Compound; Symmetry; Method; Remark; B/G; Longitudinal sound velocity [km/s]; Speed of sound (transverse waves) [km/s]; Mean acoustic wave velocity [km/s]; Debye temperature θ_D [K]; κ_ph,min [W/m-K]; lab value
BiGe2Ti5; I4/mcm; r²SCAN; metallic, and in good metals electrons carry most of the heat; 1.75; 5.59; 3.19; 3.54; 407; 0.99; -
MgPrPt; P-62m; r²SCAN; metallic, and in good metals electrons carry most of the heat; 3.26; 3.62; 1.69; 1.90; 199; 0.48; -
La6Cu6O17; P312; r²SCAN; metallic, and in good metals electrons carry most of the heat; 2.55; 5.68; 2.88; 3.23; 400; 1.1; -
Mg2NiO3; P-3m1; r²SCAN+U; -; 1.44; 8.66; 5.20; 5.75; 816; 2.4; -
Cu8HfIn3; R3m; r²SCAN; metallic, and in good metals electrons carry most of the heat; 2.28; 4.60; 2.42; 2.71; 330; 0.88; -
Ag2FeO4; Fddd; r²SCAN+U; -; 3.59; 4.47; 2.01; 2.27; 286; 0.85; -
Hg2Mo2O7; P-1; r²SCAN; -; 1.70; 3.39; 1.95; 2.16; 260; 0.66; -
MgZrCo; Cmcm; r²SCAN; metallic, and in good metals electrons carry most of the heat; 2.42; 4.56; 2.36; 2.64; 297; 0.74; -
Cu6NiPd; P4/mmm; r²SCAN; metallic, and in good metals electrons carry most of the heat; 3.20; 5.05; 2.37; 2.67; 349; 1.1; -
Er3Ga8Rh3; Immm; r²SCAN; metallic, and in good metals electrons carry most of the heat; 2.00; 4.40; 2.41; 2.69; 308; 0.76; -
GaO6Sr2V; Fm-3m; r²SCAN; -; 1.69; 7.60; 4.37; 4.85; 642; 1.8; -
Y2NiRh3; R-3m; r²SCAN; metallic, and in good metals electrons carry most of the heat; 2.74; 5.12; 2.54; 2.85; 330; 0.86; -
KLiYF5; P21/c; r²SCAN; -; 2.00; 5.13; 2.81; 3.13; 392; 1.1; -
SrCeP2; R-3m; r²SCAN+rVV10; -; 1.67; 5.18; 2.99; 3.32; 331; 0.70; -
Ag2Ga; P-62m; r²SCAN; metallic, and in good metals electrons carry most of the heat; 3.51; 3.78; 1.72; 1.93; 225; 0.61; -
LaGaSn; P3m1; r²SCAN; metallic, and in good metals electrons carry most of the heat; 1.51; 4.15; 2.46; 2.73; 270; 0.56; -
Au2In4Y3; C2/m; r²SCAN; metallic, and in good metals electrons carry most of the heat; 2.05; 3.80; 2.07; 2.31; 238; 0.53; -
Ca2CoTeO6; P21/c; r²SCAN+U; -; 2.18; 6.81; 3.63; 4.06; 531; 1.5; -
CdPd2Pr2; P4/mbm; r²SCAN; metallic, and in good metals electrons carry most of the heat; 2.82; 3.69; 1.81; 2.03; 209; 0.49; -
ScPdAuIn; F-43m; r²SCAN; metallic, and in good metals electrons carry most of the heat; 3.84; 3.99; 1.76; 1.98; 224; 0.60; -
LiBaF3; Pm-3m; r²SCAN; -; 1.63; 5.25; 3.05; 3.38; 433; 1.2; longitudinal speed of sound 5.082 km/s (cubic, 293 K, Hill average of single-crystal elastic constants, ultrasonic pulse), transverse speed of sound 2.956 km/s (cubic, 293 K, Hill average of single-crystal elastic constants, ultrasonic pulse), Debye temperature 417.9 K (cubic, 293 K, from elastic constants, from room-temperature elastic constants, Hill average, ultrasonic pulse)
Ba2LaO6Sb; Fm-3m; r²SCAN; -; 2.31; 5.65; 2.96; 3.31; 389; 1.0; -
Ba2CaSnTe4; P2/m; r²SCAN+rVV10; -; 1.78; 3.54; 2.00; 2.23; 198; 0.37; -
MnPd2Pt9; P4/mmm; r²SCAN; metallic, and in good metals electrons carry most of the heat; 3.37; 4.26; 1.96; 2.21; 266; 0.75; -
Au4Hf; Pnma; r²SCAN; metallic, and in good metals electrons carry most of the heat; 3.50; 3.54; 1.61; 1.81; 207; 0.55; -
Fe5TaZr4; P4/mmm; r²SCAN; metallic, and in good metals electrons carry most of the heat; 2.44; 5.12; 2.64; 2.95; 351; 0.92; -
potassium hydrogen pyrosulfate; P2_1/c; r²SCAN; -; 1.96; 3.44; 1.89; 2.11; 263; 0.70; -
CoIn5Nd; P4/mmm; r²SCAN; metallic, and in good metals electrons carry most of the heat; 1.67; 3.91; 2.25; 2.50; 263; 0.58; -
AgAuPd; C2; r²SCAN; metallic, and in good metals electrons carry most of the heat; 3.58; 3.81; 1.72; 1.94; 227; 0.62; -
AuIn2Pd2; Cmc2_1; r²SCAN; metallic, and in good metals electrons carry most of the heat; 4.13; 3.67; 1.57; 1.77; 201; 0.55; -
Ni3Pt5; P4/mmm; r²SCAN; metallic, and in good metals electrons carry most of the heat; 2.46; 4.63; 2.37; 2.66; 331; 0.91; -
SmTiO3Cl; C2/m; r²SCAN; -; 2.33; 5.47; 2.86; 3.20; 382; 1.0; -